DFT results

r²SCAN+rVV10 gives P21/c SrBiO3(011) on Cm InGa3N4(010) [wurtzite (11-20)] an interfacial work of separation of 1.32 J m-2, a shortest film–substrate distance of 1.86 Å and an interfacial dipole of -2.03 eV.
r²SCAN with spin–orbit coupling predicts that p-type transport in ordered In0.5Al0.5Sb (space group I-42d) (remark: The undoped crystal's own electrons and holes change the coefficient by 10 μV/K or more up to 10¹⁸ per cm³ at 900 K, and the second set's often at heavier doping and lower temperature too. Those values hang on the gap, and on giving electrons and holes the same relaxation time. r2SCAN usually makes a gap too narrow. HSE06 gives these bands a gap of 1.15 eV) has a (PF/τ)_max (900 K, abs(S) ≥ 100 μV/K) of 31 ×10¹⁰ W/(m K² s).
PET-MAD-S 1.6 (machine-learned potential) gives the V_Sc^{0} defect in intermetallic ScHfPt4In2 (space group P-6m2) (32-atom cell, μi = μi(pure element)) a defect formation enthalpy ΔHf of 4.35 eV.
r²SCAN+rVV10 gives Ag2CuSbSe4 (space group I-4) a mass density of 5.86 g cm⁻³, a decomposition energy ΔEd (compound minus competing phases) of 35 meV per atom, a cohesive energy of 3.15 eV per atom and a Fermi-level density of states of 0.02 per eV per atom.
r²SCAN+U gives Cr3 O13 P3 Zn1 (space group P2_1/m) a number of electrons in occupied 2p states per O atom of 5.0 and an occupied O 2p band center relative to the valence band maximum of -4.60 eV.
HSE06 with spin–orbit coupling gives free carriers (electrons) in YMoN3 (yttrium molybdenum nitride) (space group C2/c) a (PF/τ)_max (300 K) of 15 ×10¹⁰ W/(m K² s), a (PF/τ)_max (600 K) of 25 ×10¹⁰ W/(m K² s) and a (PF/τ)_max (900 K) of 30 ×10¹⁰ W/(m K² s).
DFT (r2SCAN) gives RbLiHg2F8 (rubidium lithium mercury fluoride) (space group P-1) a Li–F nearest-neighbor distance of 1.90 Å, a Hg–F nearest-neighbor distance of 2.05 Å and a Rb–F nearest-neighbor distance of 2.73 Å.
hybrid DFT (HSE06) predicts that the (010) surface plane of Sr2InAlS5 (strontium indium aluminum sulfide) (space group Cmc2_1) (InS termination above S, from the bulk band edges) has a VBM depth below vacuum of 6.62 eV.
DFT (PBEsol) gives ScIn3S6 (space group R3) a volume per atom of 21.6 Å³/atom.
DFT (r2SCAN) predicts that the (001) surface plane of Al1 Mn2 O2 Ru2 Zr7 (space group Imm2) has an E_surf of 1.99 J m-2.
Experiment gives Si2Te3 (P-31c) a formation enthalpy of -18.3 kcal/mol (mass spectrometry of vapour). rVV10 predicts that silicon telluride (space group P-31m) has a formation energy of 0.05 eV per atom.
WC gives LaNiO3 (space group P4/mbm) a net magnetization of 0.08 μ_B/atom.